DFT results

| crystal | space group | functional | result |
|---|---|---|---|
| CuAu-ordered copper gallium telluride | - | HSE06 | unit cell volume (4 atoms) 110.4 Å³ |
| CaScSe2 | P4/mmm | r2SCAN | unit cell volume (4 atoms) 91.92 Å³ |
| RuPdSb | F-43m | optB86b-vdW | cell volume (Z = 4) 223.1 Å³ |
| NaSnSb | P6_3mc | rSCAN | conventional cell volume (Z = 2) 191.8 Å³; volume per atom 31.97 Å³ |
| Ag4CuNiIn2 | Pmm2 | PBE | unit cell volume 137.4 Å³; number of formula units Z 1; volume per atom 17.18 Å³ |
| CaAgGa2Ge | I4mm | r²SCAN-L | volume of the unit cell (Z = 2) 204.4 Å³ |
| Ba4Zn3Ga5 | P-6m2 | r2SCAN | unit-cell volume (Z = 1) 344.3 Å³ |
| MnAs2O7 | C2 | r²SCAN+U | cell volume 232.4 Å³; number of atoms in the cell 20; volume per atom 11.62 Å³ |
| PdGeSe4 | P2/m | rVV10 | unit cell volume 138.3 Å³; number of atoms in the cell 6 |
| NbWO4 | Cmmm | r2SCAN | unit cell volume (12 atoms) 136.8 Å³; volume per atom 11.40 Å³ |
| Fe2TeO6 | P42/mnm | r2SCAN | volume of the conventional unit cell (Z = 2) 193.5 Å³; volume per atom 10.75 Å³ |
| NiPdCl4 | P2_1/m | r²SCAN+U+rVV10 | unit cell volume 269.2 Å³; number of atoms in the cell 12; volume per atom 22.43 Å³ |